{"compound": "Sr2La2Sb3", "space_group": "I-4", "method": "PBEsol, Reuss's bound at 300 K", "bulk modulus in the Reuss approximation at 300 K calculated with the PBEsol functional [GPa]": 43.7}
{"compound": "LuTiN2", "space_group": "R-3m", "method": "PBEsol, Reuss's bound at 300 K", "bulk modulus in the Reuss approximation at 300 K calculated with the PBEsol functional [GPa]": 228}
{"compound": "SmRhSi3", "space_group": "I4mm", "method": "PBEsol, Reuss's bound at 300 K", "bulk modulus in the Reuss approximation at 300 K calculated with the PBEsol functional [GPa]": 127}
{"compound": "niobium diboride", "space_group": "P63/mmc", "method": "PBEsol, Reuss's bound at 300 K", "bulk modulus in the Reuss approximation at 300 K calculated with the PBEsol functional [GPa]": 226}
{"compound": "hexagonal zirconium(II) oxide", "method": "PBEsol, Reuss's bound at 300 K", "bulk modulus in the Reuss approximation at 300 K calculated with the PBEsol functional [GPa]": 207}
{"compound": "Ga2Al7", "space_group": "Cmmm", "method": "PBEsol, Reuss's bound at 300 K", "bulk modulus in the Reuss approximation at 300 K calculated with the PBEsol functional [GPa]": 68}
{"compound": "CsPaSe3", "space_group": "Pm-3m", "method": "PBEsol, Reuss's bound at 300 K", "bulk modulus in the Reuss approximation at 300 K calculated with the PBEsol functional [GPa]": 56.3}
{"compound": "Ti5Si3C", "space_group": "P63/mcm", "method": "PBEsol, Reuss's bound at 300 K", "bulk modulus in the Reuss approximation at 300 K calculated with the PBEsol functional [GPa]": 156.9}
{"compound": "alpha-lithium metagallate", "method": "PBEsol, Reuss's bound at 300 K", "bulk modulus in the Reuss approximation at 300 K calculated with the PBEsol functional [GPa]": 118}